Calculated properties

1. hexagonal calcium cyanamide (P6$_3$/mmc): MACE-MPA-0 (machine-learned potential) unit cell volume 120.2 Å³, number of atoms in the cell 8
2. orthorhombic Sc$_2$TiO$_5$ (Cmcm): r2SCAN+U+rVV10 unit cell volume 397.8 Å³, number of formula units Z 4, volume per atom 12.43 Å³
3. hashemite (barium chromate): rev-vdW-DF2 unit cell volume 367.7 Å³, number of formula units Z 4
4. CsTlO2 (R-3m): PBEsol unit cell volume (hexagonal axes) 215.2 Å³, number of formula units Z 3
5. rutile tin dioxide: r2SCAN+D3(BJ)-ATM unit cell volume 72.15 Å³, number of atoms in the cell 6
6. orthorhombic ruthenium tetraboride (Pmmn): r2SCAN unit cell volume (10 atoms) 80.80 Å³, volume per atom 8.080 Å³
7. SiGeO4 (P21/c): rigid-ion Morse (force field) unit cell volume 106.5 Å³, number of formula units Z 2
8. trigonal EuCd$_2$P$_2$ (P$\bar{3}$m1): r2SCAN unit cell volume 115.8 Å³, number of atoms in the cell 5
9. monoclinic Cu$_2$CdGeSe$_2$S$_2$ (C2): r2SCAN unit cell volume (Z = 2) 341.9 Å³
10. V9Ni2P4 (P4/mbm): PBE unit cell volume 379.8 Å³, number of formula units Z 2, volume per atom 12.66 Å³
11. orthorhombic Cs$_2$HfP$_2$ (Ibam): PBE unit cell volume (20 atoms) 764.2 Å³
12. Ag2HgSiOTe3 (Cm): PBEsol unit cell volume (16 atoms) 438.4 Å³